Formula	Symmetry	System	Method	Remark	Result
AgAuNiSn	P3m1	-	PBEsol+DMFT	-	largest lasting moment of a d shell in the paramagnet 0.055 μB; largest instantaneous moment of a d shell 0.945 μB; mass enhancement of the quasiparticles 1.208
Pd$_5$MnMg$_2$	Pbam	-	DFT-r2SCAN	-	formation energy -0.6 eV per atom
AcPuO$_6$H$_2$	P-1	-	DFT-r2SCAN	-	energy above hull 25 meV/atom; cohesive energy 5.20 eV/atom; density 7.47 g/cm³; formation energy with spin-orbit coupling -2.404 eV/atom
LaZnAl	Imm2	-	DFT-r2SCAN	-	density of states within about 0.4 eV of the Fermi level 0.518 states/eV per atom; Drude plasma energy (mean over directions) 1.978 eV; resistivity times mean free path, ρλ (mean over directions) 48.25 10⁻¹⁶ Ω m²
In$_2$Pd$_9$Fe	P4/mmm	-	DFT-r2SCAN	-	magnetic moment 0.0 μB per atom
YBaF$_5$	C2/c	p-type transport	r2SCAN + spin-orbit coupling	The holes are so heavy that they may hop rather than move in bands, which the calculation assumes	Seebeck coefficient at 900 K (doping 1e+18 per cm³) 877 μV/K; Seebeck coefficient at 900 K (doping 1e+19 per cm³) 679 μV/K; Seebeck coefficient at 900 K (doping 1e+20 per cm³) 481 μV/K; Seebeck coefficient at 900 K (doping 1e+21 per cm³) 285 μV/K
DyAsS	Pnma	p-type transport	r2SCAN + spin-orbit coupling	The undoped crystal's own electrons and holes change the coefficient by 10 μV/K or more up to 10¹⁹ per cm³ at 300 K, up to 10¹⁹ at 600 K and up to 10²⁰ at 900 K, and the second set's often at heavier doping and lower temperature too. Those values, of which some even have their sign reversed, hang on the gap, and on giving electrons and holes the same relaxation time. r2SCAN usually makes a gap too narrow. In the DFT code and without spin-orbit coupling, HSE06 gives these bands a gap of 0.03 eV	highest power factor over relaxation time (with a coefficient of at least 100 microvolt per K, 300 K) 7.6 ×10¹⁰ W/(m K² s); highest power factor over relaxation time (with a coefficient of at least 100 microvolt per K, 900 K) 76 ×10¹⁰ W/(m K² s)
C$_{13}$H$_8$ClF$_2$NO	P-1	-	r2SCAN+rVV10	-	mean Bader basin volume (C) 9.8 Å³; mean Bader basin volume (H) 5.6 Å³; mean Bader basin volume (O) 16.5 Å³; mean Bader basin volume (N) 13.6 Å³; mean Bader basin volume (Cl) 28.9 Å³; mean Bader basin volume (F) 16.2 Å³
C9H9ClO3	P21	-	r2SCAN+rVV10	-	energy above hull 217 meV/atom; cohesive energy 4.89 eV/atom; density 1.55 g/cm³
ZnCu$_5$BaP$_2$	P4/mmm	-	DFT-r2SCAN	-	quadrupole coupling size (Zn) 3.76 MHz; highest NQR line (Zn) 1.13 MHz; field gradient Vzz (P) 4.25 ×10²¹ V/m²; field gradient's asymmetry (P) 0.00
TbN(100) on a MnF$_2$(100) substrate	-	-	r2SCAN+rVV10	-	work of separation 0.610 J/m²; shortest distance across 2.37 Å; interface dipole -0.899 eV
Zn$_2$Ag$_6$La	P4/mmm	-	DFT-r2SCAN	-	plasma frequency 4.77 eV; rms Fermi velocity 6.28 ×10⁵ m/s; resistivity times mean free path 14.7 ×10⁻¹⁶ Ω m²; lowest plasma frequency 4.44 eV; highest plasma frequency 4.93 eV; resistivity times mean free path along best axis 13.4 ×10⁻¹⁶ Ω m²
VIn$_2$Cd$_4$Li$_5$S$_{12}$	P-4	-	DFT-HSE06	-	calculated least direct gap 1.62 eV
MoSn$_2$CsF$_8$	P-1	-	r2SCAN+U shifted to the HSE06 gap	-	refractive index at 589 nm (at 38° from b) 1.67; refractive index at 589 nm (at 43° from a) 1.73; refractive index at 589 nm (nearly perpendicular to the ab plane) 1.98
CrV$_3$Se$_8$	P-3m1	-	r2SCAN+rVV10	-	density 5.654 g/cm³; mean distance to the nearest neighbour 2.491 Å; lattice constant a 6.900 Å; lattice constant c 5.958 Å; mean distance from V to its 6 nearest neighbours 2.494 Å; mean distance from Cr to its 6 nearest neighbours 2.488 Å
TiRhAl2	P4/mmm	-	OFR2	-	formation energy -0.7 eV per atom
TiMn2Ga	Fm-3m	+2.4% biaxial strain in the (001) plane	DFT-r2SCAN	doubtful	density 6.467 g/cm³; mean distance to the nearest neighbour 2.668 Å; shortest distance from Ga to its first shell of neighbours 2.668 Å; longest distance from Ga to its first shell of neighbours 2.668 Å; strain normal to the (001) plane -2.231 %
AgSbSiO$_5$	Pnna	-	r2SCAN0	-	calculated least direct gap 4.84 eV; density 5.28 g/cm³; energy above competing phases 22 meV/atom
Ba5Ga5Si	P-6m2	-	DFT-r2SCAN	-	permittivity at 633 nm (ε1) 4.8; permittivity at 633 nm (ε2) 20
AlAg$_2$Pd$_8$	C2/m	-	DFT-r2SCAN	-	mean Bader basin volume (Pd) 16.2 Å³; mean Bader basin volume (Ag) 15.2 Å³; mean Bader basin volume (Al) 6.9 Å³
Fe$_2$V$_4$Si$_5$	Ibam	-	DFT-r2SCAN	-	vibrational free energy (50 K) 52 meV/atom; vibrational free energy (100 K) 51 meV/atom; vibrational free energy (200 K) 42 meV/atom; vibrational free energy (298 K) 24 meV/atom; vibrational free energy (600 K) -69 meV/atom; vibrational free energy (1000 K) -251 meV/atom
AgNiTe4	P2/m	-	r2SCAN+rVV10	-	formation energy -0.1 eV per atom
CaBi4O9	P2/c	-	DFT-HSE06	-	calculated least direct gap 2.37 eV
Nb2MoSe6	C2/m	-	r2SCAN+rVV10	-	permittivity at 633 nm (ε1) 11; permittivity at 633 nm (ε2) 12
MnC4H4O4·4H2O	P-1	-	r2SCAN+U+rVV10	-	formation energy -1.0 eV per atom
Sr$_2$TeSe$_2$	I4/mmm	pressurized to 4 GPa	rMS-RPBEl	-	calculated band gap 1.1 eV
SnPdNb	P6$_3$/mmc	-	DFT-r2SCAN	-	states at the Fermi level 0.85 per eV per atom
Sr2Ag4In3	Cmce	-	DFT-r2SCAN	-	absorption of a small sphere in water (400 to 700 nm) 26 μm²/μm³; absorption of a small sphere in water (700 to 1350 nm) 3.6 μm²/μm³
CuInSe$_2$(103) on an AgGaS$_2$(103) substrate	-	-	r2SCAN+rVV10	-	work of separation 1.52 J/m²; shortest distance across 2.27 Å; interface dipole -0.67 eV
RbLaMgBr6	P-31c	-	r2SCAN+rVV10	-	volume 37 Å³ per atom
FeLiSi$_2$O$_6$	C2/c	-	r2SCAN+U	-	bulk modulus 120 GPa
GaRh$_3$La$_2$Ge$_4$	P-4m2	-	DFT-r2SCAN	-	width of hyperbolic range 0.00 eV; mean interband ε2 from 800 to 2500 nm 33